Calculated properties

Formula	Space group	Theory	Remark	Result
Sc2SrO2	P4/nmm, tetragonal	r2SCAN	-	unit cell volume 1212 Å³; number of formula units Z 12
AlZr2	I4/mcm, tetragonal	PET-OMat-S (machine-learned potential)	-	unit cell volume 252.2 Å³; number of atoms in the cell 12; volume per atom 21.02 Å³
Mn2ZrO6	P-31m, trigonal	r2SCAN+rVV10	not the ground state	unit cell volume 92.51 Å³; number of formula units Z 1
LiH	Fm-3m, cubic	MACE-MPA-0+D3(BJ) (machine-learned potential)	-	unit cell volume (8 atoms) 59.35 Å³
Cs3PO4	Cm	PBEsol	-	unit cell volume 349.4 Å³; number of atoms in the cell 16; volume per atom 21.84 Å³
MgCdS2	I-42d, tetragonal	r2SCAN	-	unit cell volume (16 atoms) 382.9 Å³; volume per atom 23.93 Å³
ZnNb4C2As	Amm2, orthorhombic	r2SCAN	-	unit cell volume (Z = 2) 231.2 Å³; volume per atom 14.45 Å³
V	Fddd, orthorhombic	r2SCAN	-	unit cell volume (8 atoms) 107.7 Å³
GaInSeTe	Cm, monoclinic	PET-OMAD-S+D3(BJ) (machine-learned potential)	-	unit cell volume 441.7 Å³; number of formula units Z 4
MgPd2Ag	Fm-3m	rSCAN	-	unit cell volume (16 atoms) 254.4 Å³
Ni13Fe3	P-6m2, hexagonal	r2SCAN	-	unit cell volume 172.2 Å³; number of atoms in the cell 16
CuAgLiTe2	C2/m, monoclinic	SevenNet-0 (machine-learned potential)	doubtful: it relaxed to a cell whose proportions differ from the given one's by over 8%	unit cell volume (Z = 2) 264.5 Å³
Ni3Ga2Sb2	C2/m	PBE	-	unit cell volume 241.9 Å³; number of atoms in the cell 14
AuYSe2	R-3m, rhombohedral	LAK	-	unit cell volume (hexagonal axes, 12 atoms) 376.6 Å³
In2Ba	Imma, orthorhombic	r2SCAN	-	unit cell volume 391.3 Å³; number of formula units Z 4; volume per atom 32.61 Å³
La6CS5	C2/m, monoclinic	r2SCAN	-	unit cell volume (24 atoms) 599.0 Å³
InGePN4	I-4, tetragonal	r2SCAN	-	unit cell volume 174.0 Å³; number of formula units Z 2; volume per atom 12.43 Å³
VSb	Pnma, orthorhombic	PBEsol	-	unit cell volume 145.5 Å³; number of formula units Z 4
Bi2CdO4	C2/m, monoclinic	r2SCAN	-	unit cell volume (14 atoms) 223.0 Å³; volume per atom 15.93 Å³
OsNiTi2Sb2	I-42d, tetragonal	r2SCAN	-	unit cell volume (Z = 4) 439.7 Å³
SrThI6	R-3	r2SCAN0	-	unit cell volume (hexagonal axes) 1134 Å³; number of formula units Z 3
Ga2PAs	Cm, monoclinic	PBE	-	unit cell volume (16 atoms) 355.5 Å³
CuAgSe	Cmcm, orthorhombic	HSE06	-	unit cell volume (12 atoms) 253.1 Å³
AlGa3P2Sb2	P3m1, trigonal	LDA	-	unit cell volume 189.3 Å³; number of atoms in the cell 8; volume per atom 23.66 Å³
half-Heusler PtYSb	-	r2SCAN	-	unit cell volume (12 atoms) 285.6 Å³
CoMnN2	I-42d	r2SCAN	-	unit cell volume (Z = 4) 164.5 Å³
CuIn2O4	P4/ncc, tetragonal	SevenNet-0 (machine-learned potential)	not the ground state	unit cell volume (Z = 4) 351.2 Å³
chalcopyrite InAgSe2	I-42d, tetragonal	MN15	-	unit cell volume 442.3 Å³; number of atoms in the cell 16
Cu2LaAs2	P-3m1, trigonal	r2SCAN	-	unit cell volume 101.2 Å³; number of atoms in the cell 5; volume per atom 20.24 Å³
SrB6	Pm-3m, cubic	r2SCAN	-	unit cell volume (7 atoms) 73.50 Å³
V8Ni2O15	C2/c, monoclinic	r2SCAN+U	-	unit cell volume 995.0 Å³; number of atoms in the cell 100
Pr2Pt6Ga	C2/m	r2SCAN	-	unit cell volume (Z = 2) 340.4 Å³; volume per atom 18.91 Å³